First-principles data

Within r²SCAN with spin–orbit coupling, TaNiP (Pnma) (remark: The undoped crystal's own electrons and holes change the coefficient by 10 μV/K or more up to 10²¹ per cm³ at 300 K, up to 10²¹ at 600 K and up to 10²¹ at 900 K, and the second set's often at heavier doping and lower temperature too. Those values hang on the overlap, and on giving electrons and holes the same relaxation time. r2SCAN can close a real gap. HSE06 gives these bands no gap) is found to have a Seebeck coefficient at zero doping and T = 300 K of 23 uV/K, a Seebeck coefficient at zero doping and T = 600 K of 13 uV/K and a Seebeck coefficient at zero doping and T = 900 K of 5 uV/K.
An Al vacancy in AlMnSi (I4mm) was studied in r²SCAN with HSE06 band edges, where its (−/0) defect level above the top of the valence band equals 0.01 eV, its (−/0) defect level below the bottom of the conduction band equals 2.03 eV, its (2−/−) defect level above the top of the valence band equals 0.04 eV, its (2−/−) defect level below the bottom of the conduction band equals 2.00 eV, its (3−/2−) defect level above the top of the valence band equals 0.08 eV and its (3−/2−) defect level below the bottom of the conduction band equals 1.96 eV.